Simulation summary

Q: What does r2SCAN give for Tm5As2S4 (P2/m) (wavelength: 1064, thickness: 10)?
A: The minimum plasma energy over polarizations is 2.63 eV, the plasma frequency anisotropy ω_p,mid/ω_p,max along the principal axes is 0.91, the width of the transparency window above the lowest plasmon is 0.79 eV, the reflectance at 1064 nm is 33 %, the negative of the ratio of the real to the imaginary part of the permittivity at 1064 nm is 0.00 and the CIE 1976 lightness (L*) is 59.

Q: What does r2SCAN give for hexagonal VSe (P6_3/mmc)?
A: The total magnetic moment per atom is 0.00 μB per atom.

Task: estimate the r2SCAN result for monoclinic AuPO4 (C2/c).
Answer: m_h at 36° to [001] 1.3 m₀, m_h* (36° from a*) 3.3 m₀ and b-axis hole mass m_h,b 16 m₀

Q: What does AM05 give for trigonal ScAuS2 (P3m1)?
A: The average electron effective mass is 0.82 m₀.

Task: estimate the r2SCAN result for orthorhombic ZnGeN2 (Pmc2_1) (temperature: 300).
Answer: lattice thermal conductivity along the c axis at room temperature (BTE, r2SCAN) 72.97 W m-1 K-1

Task: estimate the r2SCAN+D3(BJ) result for zircon (ZrSiO4) ((110) in-plane biaxial strain of +4.5%, no out-of-plane cell relaxation).
Answer: lowest q = 0 optical phonon frequency ν_opt (minus sign if imaginary) 150.2 cm⁻¹, orientationally averaged electronic relative permittivity ε_r,∞ 3.982 and n_∞ (orientational average) 1.996
In experiments on unstrained ZrSiO4 (zircon, I41/amd), the electronic permittivity is 3.84 (above 10^12 Hz) and the refractive index is 1.923 (white light).

Q: What does r2SCAN give for monoclinic MoO3 (Pc) (remark: signs depend on the cell's orientation)?
A: The second harmonic generation (SHG) coefficient d12 is -10.0 pm/V, the second harmonic generation (SHG) coefficient d33 is -8.31 pm/V, the second harmonic generation (SHG) coefficient d13 is -7.47 pm/V, the second harmonic generation (SHG) coefficient d11 is -4.88 pm/V, the second harmonic generation (SHG) coefficient d31 is 3.44 pm/V and the second harmonic generation (SHG) coefficient d32 is -1.91 pm/V.

Task: estimate the r2SCAN with HSE06 band edges result for interstitial Ga in Sr3Ga4O9 (P-1) (in the growth that favours it most) (remark: further charges may be stable).
Answer: E_f(q = +3, E_F = E_VBM) -6.87 eV, E_f(q = +2, E_F = E_VBM) -4.21 eV and E_f(q = +1, E_F = E_VBM) -1.97 eV

Q: What does r2SCAN give for melt-quenched amorphous Zr–Nb (79 at.% Zr and 21 at.% Nb) (remark: a learned potential made the glass; some cells are partly ordered; not converged)?
A: The thermoelectric power (TEP) at room temperature is 0.0 μV/K.

Task: estimate the PBEsol result for hexagonal CaBi (P6_3/mmc) (+0.8% (0001) biaxial strain).
Answer: atomic volume 34.2 Å³ per atom

Task: estimate the r2SCAN with spin–orbit coupling result for MgFeAs (P4/nmm).
Answer: orbital moment μ_L of Fe for spins parallel to the c axis 0.058 μB and Fe orbital moment for magnetization along the a axis 0.050 μB

Q: What does r2SCAN+rVV10 give for trigonal CaAs2O6 (P-31m)?
A: The average electron effective mass is 0.49 m₀.

Task: estimate the r2SCAN with spin–orbit coupling result for mobile holes (h⁺) in tetragonal Cu2CdSiS4 (I-42m).
Answer: Seebeck coefficient at 600 K and a carrier concentration of 1e+18 cm⁻³ 759 μV/K, Seebeck coefficient at 600 K and a carrier concentration of 1e+19 cm⁻³ 562 μV/K, Seebeck coefficient at 600 K and a carrier concentration of 1e+20 cm⁻³ 367 μV/K and Seebeck coefficient at 600 K and a carrier concentration of 1e+21 cm⁻³ 194 μV/K

Task: estimate the r2SCAN+rVV10 result for hexagonal KHgSb (P6_3/mmc).
Answer: electric field gradient (EFG) V_zz at potassium nuclei 0.08 ×10²¹ V/m², K-site field-gradient asymmetry parameter 0.00, absolute value of eQV_zz/h at the potassium nucleus 0.113 MHz, highest pure quadrupole resonance frequency of potassium 0.057 MHz, electric field gradient (EFG) V_zz at antimony nuclei -34.6 ×10²¹ V/m² and Sb-site field-gradient asymmetry parameter 0.00

Task: estimate the r2SCAN+rVV10 result for HgAu2Te2 (C2/m).
Answer: effective electron mass at 12° to the a direction 0.036 m₀, electron effective mass along the b axis 1.1 m₀ and effective electron mass at 12° to the ab-plane normal 1.1 m₀

Q: What does r2SCAN give for RuIrF6 (R-3) (at 600 K)?
A: The phonon frequency below which 50% of the heat is carried is 67 cm⁻¹ and the phonon frequency below which 90% of the heat is carried is 151 cm⁻¹.

Q: What does r2SCAN with HSE06 band edges give for Si on Cu's site in Cu2HgSiSe4 (Pmn21) (remark: further charges may be stable)?
A: The ZPL position for hole capture by a center of charge +2 is 0.63 eV, the Franck–Condon relaxation energy on hole trapping by the +2 charge state is 0.47 eV, the mean energy of the phonons coupled to hole capture by a centre of charge +2 is 20 meV, the HR factor S, lower limit (h⁺ capture, charge state +2) is 23.7 and the classical NMP hole-capture barrier (initial charge state +2) is 0.01 eV.

Q: What does r2SCAN with spin–orbit coupling give for orthorhombic Fe3Ni2Rh3 (Immm)?
A: The orbital moment μ_L of Ni for spins parallel to the c axis is 0.061 μB and the Ni orbital moment for magnetization along the a axis is 0.052 μB.

Task: estimate the r2SCAN result for tetragonal Nb3Ge (I-4).
Answer: E_f -0.35 eV/atom

Q: What does r2SCAN give for tetragonal Cu4Au3Ge (P4/mmm)?
A: The DOS at E_F with SOC is 0.29 per eV per atom.

Q: What does r2SCAN give for tetragonal NbRu4Sn3 (I4/mmm)?
A: The average QTAIM atomic volume of Nb is 13.0 Å3, the average QTAIM atomic volume of Ru is 17.6 Å3 and the average QTAIM atomic volume of Sn is 15.6 Å3.

Task: estimate the r2SCAN result for cubic CaAu5 (F-43m).
Answer: Δ_SC 0.069 meV, London penetration depth λ_L 54 nm, coherence length 1600 nm, phonon-enhanced Sommerfeld coefficient 5.3 mJ/(K² mol of formula units), electronic density of states N(E_F) for both spin directions 0.25 per eV per atom and plasma frequency 4.5 eV

Task: estimate the r2SCAN+U result for a V(O)⁰ center in trigonal Ba3NiTa2O9 (P-3m1).
Answer: ΔM_tot per vacancy 0.00 μB

Q: What does r2SCAN give for monoclinic Na2YBiO4 (P2/m) (5 GPa) (remark: without LO-TO splitting)?
A: The ω_max(Γ) is 500 cm⁻¹.